Computed values

## indium copper bismuth antimonide In4Cu4BiSb3 (P-43m)
DFT-HSE06 results
mean atomic volume: 22.8 A^3/atom

## BaBiO4B (Pnma), (001) slab, outermost layer Ba, subsurface 2 O, from the bulk band edges
DFT-r2SCAN results
surface ionization energy: 4.95 eV

## Ti-Ta-Mo compound Ti2TaMo2 (I4/mmm)
DFT-r2SCAN results
mass density: 9.40 g cm⁻³
signed distance to the hull of all other phases (positive above): 53 meV per atom
cohesive energy: 5.78 eV atom⁻¹
density of states at the Fermi level: 1.01 per eV per atom

## potassium platinum arsenide K2PtAs2 (Cmcm)
r2SCAN+rVV10 results
As–As nearest-neighbor distance: 2.43 Å
shortest Pt–As bond length: 2.51 Å
shortest K–Pt bond length: 3.27 Å
shortest K–As bond length: 3.29 Å

## US2Cl2 (C2/m)
r2SCAN+rVV10 results
electric field gradient Vzz at Cl: -4.38 ×10²¹ V/m²
η of the EFG at Cl: 0.85
Cl quadrupolar coupling constant CQ (absolute value): 8.66 MHz
maximum chlorine nuclear quadrupole resonance (NQR) frequency: 4.82 MHz

## Ba2Cu2SeSF2 (P4mm)
DFT-r2SCAN results
rms vibrational amplitude of sulfur in the c direction at 298 K: 0.114 Å
rms thermal displacement of S atoms normal to the c axis at 298 K: 0.110 Å
rms vibrational amplitude of fluorine in the c direction at 298 K: 0.115 Å
rms thermal displacement of F atoms normal to the c axis at 298 K: 0.106 Å

## Ta2Mo (P4/mmm)
DFT-r2SCAN results
bulk elastic modulus: 224 GPa

## GaAg2BO4 (I-4)
DFT-r2SCAN results
energy above the convex hull: 77 meV per atom
cohesive energy: 4.74 eV atom⁻¹
mass density: 6.65 g cm⁻³

## cesium rubidium manganese fluoride CsRbMnF6 (F-43m)
r2SCAN+U results
on-site magnetic moment m_Mn: 2.50 Bohr magnetons

## Rb8Au2HgO (P-1)
DFT-r2SCAN results
electric field gradient Vzz at O: 1.34 ×10²¹ V/m²
η of the EFG at O: 0.94
O quadrupolar coupling constant CQ (absolute value): 0.828 MHz
maximum oxygen nuclear quadrupole resonance (NQR) frequency: 0.221 MHz

## tantalum gallium carbide Ta3GaC2 (P6_3/mmc)
PET-OMAD-S (machine-learned potential) results
remark: without LO-TO splitting
maximum zone-center phonon frequency (no LO-TO splitting): 654 cm-1

## Ge0.738Ti0.262O2 (P4_2/mnm), substitutionally disordered alloy
DFT-r2SCAN results
enthalpy of mixing: 18.4 meV per atom
symmetric Margules parameter W: 0.285 eV per shared site
mass density: 5.66 g cm⁻³
deviation from Vegard's law, (V − V_Vegard)/V_Vegard: 0.2 %